DFT results

| Formula | Space group | Method | Remark | Total magnetic moment [μB/formula unit] |
|---|---|---|---|---|
| VSbO5 | C2/c | r2SCAN+rVV10 | - | 0.00 |
| TlSbSiO5 | R-3 | r2SCAN+rVV10 | - | 0.00 |
| KSn2F5 (potassium pentafluorodistannate(II)) | P3 | DFT (r2SCAN) | - | 0.00 |
| Hf4PtCo | P4/mmm | r2SCAN+SOC | another spin order may be lower | 0.86 |
| TlBa2F5 | R3m | r2SCAN+rVV10 | - | 0.00 |
| cubic chromium nitride | - | DFT (PBE) | not the ground state | 2.50 |
| NpPd2Si2 | I4/mmm | DFT (r2SCAN) | - | 0.00 |
| RbNa(HNO3)6(NO3)2 | R3 | r2SCAN+D3 | - | 0.00 |
| ScMn6GaSn5 | P-6m2 | DFT (PBE) | other calculations of this phase find no net moment | 13.43 |
| Cu2CdSiSe3S | Pmn2_1 | DFT (r2SCAN) | - | 0.00 |
| KFe2IO6 | R3 | DFT (r2SCAN) | - | 0.00 |
| Mg2PtGa | P6_3/mmc | DFT (r2SCAN) | - | 0.00 |
| (SF3)(BF4) (trifluorosulfonium tetrafluoroborate) | R3 | HSE06+D3 | - | 0.00 |
| ScCo3B2 | P6/mmm | DFT (r2SCAN) | - | 0.00 |
| SrCrRhO4 | P21/m | r2SCAN+U | - | 0.00 |
| EuPuF6 | R-3m | r2SCAN+U | - | 11.00 |